Simulation summary

We ran r2SCAN on δ-hafnium nitride and found that its elastic shear modulus is 164 GPa and its elastic modulus is 413 GPa. As measured, it has a shear modulus of 202 GPa (cubic) and a Young's modulus of 530 GPa (fcc).
We ran HSE06 on C$_{10}$H$_{4}$Fe$_{2}$O$_{7}$S [P$\bar{1}$] and found that its calculated direct band gap is 3.67 eV and its calculated E$_{g}$ (with SOC) is 3.67 eV.
When CuV$_{5}$C$_{2}$ [Immm] (on the lattice of V5AuC2) is calculated with r2SCAN, the mean NN distance is 2.176 Å and the mean bond length between the Cu site and its 10 nearest neighbours is 2.693 Å.
When Pnma LaRhO3(001) on P4mm BaTiO3(110) is calculated with r2SCAN+rVV10, the separation work is 3.07 J/m2, the closest atomic contact across the interface is 1.98 Å and the interface dipole potential is -0.0505 eV.
When neutral zinc on the tin site (ZnSn) in Zn$_{2}$SnCdO$_{4}$ [Pm] (32-atom cell, from the pure elements) is calculated with PET-MAD-S 1.6+D3(BJ) (machine-learned potential) (remark: doubtful: a label or description may not fit the structure that was computed), the energy of formation is 0.69 eV.
When Ti6GaN [R-3] is calculated with PBEsol, the electronic DOS in a window of about ±0.2 eV centered on the Fermi energy is 1.008 states/eV per atom, the Voigt–Reuss–Hill shear modulus is 62.87 GPa, the Young's modulus (Voigt–Reuss–Hill average) is 163.8 GPa, the elastic stiffness constant C$_{11}$ is 223.6 GPa, the elastic stiffness constant C$_{12}$ is 89.03 GPa and the elastic stiffness constant C$_{13}$ is 90.34 GPa.
We ran HSE06+SOC on conduction electrons in Na$_{2}$BO$_{3}$H [Pnma] and found that its (PF/τ)_max (300 K) is 3.1 ×10¹⁰ W/(m K² s), its (PF/τ)_max (600 K) is 8.6 ×10¹⁰ W/(m K² s) and its (PF/τ)_max (900 K) is 16 ×10¹⁰ W/(m K² s).
We ran PBEsol on HSE06 bands+SOC on free holes in chalcopyrite silver aluminum selenide (remark: Along at least one direction, the mobility isn't converged) and found that its effective density of states (300 K) is 4.2 ×10¹⁹ per cm³, its modelled thermopower at room temperature for a carrier density of 1 × 10¹⁸ cm⁻³ is 480 uV/K, its calculated maximum power factor S²σ at room temperature is 6.3 μW/(cm K²), its high-frequency dielectric constant is 5.90, its static dielectric constant is 8.4 and its maximum phonon energy is 48 meV.
We ran Boltzmann equation in r2SCAN, with Ba's mass set to 87.6 on Ba2YTaO6 [I4/m] (temperature: 300, mass of: Ba, mass: 87.6) and found that its relative coherence contribution to the lattice thermal conductivity at room temperature (BTE, r2SCAN, one element's mass changed) is 20.33 %, its four-phonon contribution to the total scattering rate of heat-carrying phonons at room temperature with one element's mass modified (BTE, r2SCAN) is 23.9 %, its phonon mean free path at 50% cumulative lattice thermal conductivity at room temperature (BTE, r2SCAN, one element's mass changed) is 2.4 nm, its BTE-calculated LTC along the a axis at room temperature using r2SCAN with one element assigned a different mass is 2.36 W/mK, its b-axis lattice thermal conductivity at room temperature (BTE, r2SCAN) with the atomic mass of one element changed is 2.36 W/mK and its κ$_{ph}$ ∥ c (300 K, phonon BTE, DFT-r2SCAN, modified mass for one element) is 2.46 W/mK.
We ran r2SCAN+U and HSE06 on Cr$_{2}$FeRbO$_{8}$ [Pnma] and found that its ω$_{LO}$,max is 1064 1/cm.
When ordered Si$_{0.5}$Ge$_{0.375}$Sn$_{0.125}$ [Pmm2] (+3% biaxial strain in the (010) plane) is calculated with SevenNet-l3i5 (machine-learned potential), the softest optical mode frequency at q = 0 (negative if unstable) is 77.99 1/cm.
When W$_{2}$V [Fmmm] is calculated with r2SCAN, the imaginary part of the dielectric constant due to interband transitions at 3 eV is 20 and the imaginary part of the dielectric constant due to interband transitions at 5 eV is 21.